First-principles data

InSr2BaO (P4/mmm, tetragonal); HSE06; conventional cell volume: 150.2 Å³; number of formula units Z: 1
IrCo3TaW (R3m, rhombohedral); HSE12; conventional cell volume (hexagonal axes, 18 atoms): 234.8 Å³
Cd4Sb2O (I4/mmm, tetragonal); SevenNet-l3i5 (machine-learned potential) (remark: doubtful: it relaxed to a cell whose proportions differ from the given one's by over 8%); conventional cell volume: 321.3 Å³; number of formula units Z: 2
SnInCdSr4Si (Cm, monoclinic); PET-OMAD-S (machine-learned potential); conventional cell volume (32 atoms): 1035 Å³
SnIn2Au (P-6m2, hexagonal); MACE-MPA-0 (machine-learned potential); conventional cell volume (4 atoms): 100.5 Å³
HInO2 (Pmn21); PET-OMAD-S (machine-learned potential); conventional cell volume: 79.49 Å³; number of formula units Z: 2
Ba2Mg4Ni2ZnCd (P4mm); r2SCAN; conventional cell volume (20 atoms): 490.5 Å³
Ni3RhGe2 (Pmc21); r2SCAN; conventional cell volume (Z = 2): 148.2 Å³
D019 Mg3Y (P63/mmc); r2SCAN; conventional cell volume (Z = 2): 200.5 Å³; volume per atom: 25.06 Å³
Zn5CaTe6 (P3m1, trigonal); r2SCAN; conventional cell volume (12 atoms): 368.5 Å³
MnCo2Fe (P4mm, tetragonal); SevenNet-0 (machine-learned potential); conventional cell volume: 41.65 Å³; number of atoms in the cell: 4
Ga3Sb2As (P3m1, trigonal); PBEsol; conventional cell volume: 159.7 Å³; number of atoms in the cell: 6
tantalum dioxide chloride (TaO2Cl) (Cmcm, orthorhombic); r2SCAN; conventional cell volume (Z = 4): 297.9 Å³
Co3Ge2SeS (R3m, rhombohedral); PBEsol; conventional cell volume (hexagonal axes): 287.3 Å³; number of formula units Z: 3
InTlP2Se6 (P-1, triclinic); rev-vdW-DF2; conventional cell volume: 532.8 Å³; number of atoms in the cell: 20
Cu2NaGeO4 (I-42m, tetragonal); r2SCAN; conventional cell volume: 180.0 Å³; number of formula units Z: 2; volume per atom: 11.25 Å³
HfCaP (P4/nmm, tetragonal); r2SCAN; conventional cell volume (6 atoms): 129.6 Å³
Li4Au4Y3Ca (Cm, monoclinic); PET-MAD-S 1.6 (machine-learned potential); conventional cell volume: 500.2 Å³; number of formula units Z: 2
CuRh4Ti5 (P4/mmm); r2SCAN+rVV10; conventional cell volume (Z = 1): 145.2 Å³
ZnCo2Y2 (Immm, orthorhombic); r2SCAN; conventional cell volume (Z = 2): 186.2 Å³; volume per atom: 18.62 Å³
dinickel orthosilicate olivine; HSE06; conventional cell volume: 283.9 Å³; number of atoms in the cell: 28
CdRb4O3 (C2/c, monoclinic); r2SCAN; conventional cell volume (32 atoms): 785.3 Å³
Sc5Bi4Se (I4/mmm); r2SCAN; conventional cell volume: 518.0 Å³; number of formula units Z: 2
Bi2Cs3I6Cl3 (P-3m1, trigonal); BEEF-vdW; conventional cell volume (14 atoms): 655.1 Å³
CuIr2Hf (P4/mmm, tetragonal); MACE-MPA-0 (machine-learned potential); conventional cell volume: 60.16 Å³; number of atoms in the cell: 4
RbBrF2 (R-3m, rhombohedral); mBEEF; conventional cell volume (hexagonal axes, 12 atoms): 329.1 Å³; volume per atom: 27.43 Å³
PbGaAu2Li4 (R3m, rhombohedral); MACE-MPA-0 (machine-learned potential); conventional cell volume (hexagonal axes, Z = 3): 407.6 Å³
CrB-type ScSi (Cmcm); CHGNet 0.3.0 (machine-learned potential); conventional cell volume: 146.4 Å³; number of atoms in the cell: 8
AgCuBr2 (R3m, rhombohedral); GFN1-xTB (tight binding); conventional cell volume (hexagonal axes): 332.6 Å³; number of formula units Z: 3
BiSnAg8Ba4As6 (I-42m, tetragonal); PET-MAD-S 1.6 (machine-learned potential); conventional cell volume: 983.4 Å³; number of formula units Z: 2
KScGeBr3Cl3 (P1); PBEsol; conventional cell volume (Z = 1): 279.3 Å³
AgPrO (P4/nmm, tetragonal); r2SCAN; conventional cell volume: 121.3 Å³; number of formula units Z: 2